First-principles data

At the LDA level, tetradymite-type Bi2Se2Te (ε = +3.6% along [0001], all other strain components zero) shows an onset of strong absorption (10 per μm) of 1.247 eV, a reflectance at 589 nm of 60.09 %, a refractive index at 589 nm of 5.383, an extinction coefficient at 589 nm of 3.635, a refractive index at 193 nm of 1.004 and an extinction coefficient at 193 nm of 1.159.

At the r²SCAN level, NH4ZnBP2O8 (space group P-1, triclinic) shows a bulk modulus of 44 GPa.

According to GGA-PBEsol, W3S8O (space group Cmmm) has a formation energy of -0.14 eV/atom.

According to r2SCAN+rVV10, CuAlSe2(110) [I-42d]/CaS(100) [Fm-3m] has a work of separation of 0.606 J/m², a shortest distance across of 2.30 Å and an interface dipole of 1.69 eV.

At the r2SCAN+rVV10 level, Ni3GaTe2 (space group P6_3/mmc, hexagonal) shows a unscreened plasma energy of free electrons of 4.04 eV, a least unscreened plasma energy over polarisations of 1.57 eV, a lowest plasmon of 17.05 eV, a sunlight absorbed by an opaque piece of 47 %, a daylight through a 10 nm film of 34 % and a width of hyperbolic range of 0.00 eV.

At the GGA-PBEsol level, BaSrTiS4 (space group P2_1/m, monoclinic) shows a mean electronic relative permittivity of 5.575 and a long-wavelength refractive index (mean over directions) of 2.361.

At the HSE06 + spin-orbit coupling level, electrons as charge carriers in BaVO2(AsO4) (space group P2_1/c, monoclinic) (remark: The electrons are so heavy that they may hop rather than move in bands, which the calculation assumes) shows a Seebeck coefficient at 900 K (doping 1e+18 per cm³) of -784 μV/K, a Seebeck coefficient at 900 K (doping 1e+19 per cm³) of -586 μV/K, a Seebeck coefficient at 900 K (doping 1e+20 per cm³) of -387 μV/K and a Seebeck coefficient at 900 K (doping 1e+21 per cm³) of -182 μV/K.

According to r²SCAN, PbZrO4 (space group I4_1/a, tetragonal) has an electronic permittivity of 6.04, a refractive index of 2.46, a birefringence of 0.219, a reflectance below the gap of 0.178, an electronic polarisability of 10.9 Å³ per formula unit and a highest polar longitudinal frequency of 657 cm-1.

At the r²SCAN level, Mg5Au6Zn (space group Immm, orthorhombic) shows a mean Bader charge (Mg) of 1.62 e, a mean Bader charge (Au) of -1.44 e and a mean Bader charge (Zn) of 0.53 e.

According to v2-sregTM, a Ga-on-Ge substitution (GaGe) (4-fold site) in GeS (germanium(II) sulfide) (space group Amm2, orthorhombic) (sublattice concentration 1/12) has a density of states within about 0.4 eV of the Fermi level of 0.158 states/eV per atom.

At the r²SCAN level, Ru (ruthenium metal) shows a thermal pressure at 300 K (a) of 6.0 MPa/K, a thermal pressure at 300 K (b) of 6.0 MPa/K and a thermal pressure at 300 K (c) of 6.7 MPa/K.

At the SevenNet-0+D3(BJ) (machine-learned potential) level, LiAlSn2O6 (space group R3, rhombohedral) (remark: without LO-TO splitting) shows a highest zone-center phonon frequency of 679 cm-1.

According to r2SCAN+rVV10, Rb4NaPa3Se8 (space group R-3m, rhombohedral) has an electron mass (in the ab plane) of 6.1 m_e and an electron mass (along c) of 5.6 m_e.

According to r2SCAN + spin-orbit coupling, hole-type charge carriers in ScIrGe (space group Pnma, orthorhombic) (remark: The undoped crystal's own electrons and holes change the coefficient by 10 μV/K or more up to 10²¹ per cm³ at 300 K, up to 10²¹ at 600 K and up to 10²¹ at 900 K, and the second set's often at heavier doping and lower temperature too. Those values, of which some even have their sign reversed, hang on the overlap, and on giving electrons and holes the same relaxation time. HSE06 gives these bands no gap) has a Seebeck coefficient at 600 K (doping 1e+18 per cm³) of -4 μV/K, a Seebeck coefficient at 600 K (doping 1e+19 per cm³) of -3 μV/K, a Seebeck coefficient at 600 K (doping 1e+20 per cm³) of -2 μV/K and a Seebeck coefficient at 600 K (doping 1e+21 per cm³) of 11 μV/K.

At the r2SCAN+rVV10 level, MnRuSe2 (space group P-4m2, tetragonal) shows a vibrational free energy (50 K) of 31 meV/atom, a vibrational free energy (100 K) of 27 meV/atom, a vibrational free energy (298 K) of -23 meV/atom, a vibrational free energy (600 K) of -159 meV/atom and a vibrational free energy (1000 K) of -398 meV/atom.

According to r²SCAN, LiGdW2O8 (space group P-1) has a field gradient Vzz (Li) of -0.23 ×10²¹ V/m², a field gradient's asymmetry (Li) of 0.67, a quadrupole coupling size (Li) of 0.219 MHz, a highest NQR line (Li) of 0.117 MHz, a field gradient Vzz (Gd) of -6.60 ×10²¹ V/m² and a field gradient's asymmetry (Gd) of 0.73.